Within DFT-PBE, InAgTe2 (P-421m) is found to have a unit cell volume (8 atoms) of 238.8 Å³.
InAlSbAs (P3m1) was studied in optB88-vdW, where its unit-cell volume equals 120.1 Å³ and its number of formula units Z equals 1.
Within DFT-HSE06, PbTeO3 (R3m) is found to have a conventional cell volume (hexagonal axes) of 358.1 Å³ and a number of formula units Z of 3.
Pb2ZrTiO6 (P4/mmm) was studied in DFT-PBEsol, where its unit cell volume equals 131.4 Å³ and its number of atoms in the cell equals 10.
Zr4CuGa (I422) was studied in SG4, where its unit cell volume equals 229.1 Å³ and its number of atoms in the cell equals 12.
Within PET-OMat-S (machine-learned potential), Al3In2P3Sb2 (Imm2) is found to have a unit cell volume of 527.6 Å³ and a number of formula units Z of 2.
Within MACE-MPA-0 (machine-learned potential), NaNGeO (R3m) is found to have a volume of the conventional unit cell (hexagonal axes) of 247.2 Å³ and a number of formula units Z of 3.
Within DFT-r2SCAN, VCoGe (P4/nmm) is found to have a conventional cell volume of 85.85 Å³ and a number of formula units Z of 2.
Mg2AlSiB4 (P-6m2) was studied in DFT-r2SCAN, where its volume of the unit cell (8 atoms) equals 87.84 Å³ and its volume per atom equals 10.98 Å³.
Within DFT-r2SCAN, Ta2FePd9 (P4/mmm) is found to have a unit cell volume (12 atoms) of 180.1 Å³ and a volume per atom of 15.01 Å³.
LaZnSbO (P4/nmm) was studied in r²SCAN+rVV10, where its volume of the conventional unit cell equals 168.7 Å³, its number of formula units Z equals 2 and its volume per atom equals 21.09 Å³.
K2HgAs6O15 (P3) was studied in r²SCAN+rVV10, where its unit cell volume (24 atoms) equals 313.4 Å³ and its volume per atom equals 13.06 Å³.
Mo2TcSe (P4/nmm) was studied in DFT-r2SCAN, where its cell volume V (Z = 2) equals 136.2 Å³.
Ag3VS4 (P-43m) was studied in r²SCAN+rVV10, where its cell volume V equals 175.0 Å³, its number of atoms in the cell equals 8 and its volume per atom equals 21.88 Å³.
Sc3Pd2Ni (P-3m1) was studied in SevenNet-0 (machine-learned potential), where its cell volume equals 209.6 Å³, its number of atoms in the cell equals 12 and its volume per atom equals 17.47 Å³.
Within MACE-MPA-0 (machine-learned potential), SrCu2P2 (I4/mmm) is found to have a volume of the conventional unit cell of 169.2 Å³ and a number of atoms in the cell of 10.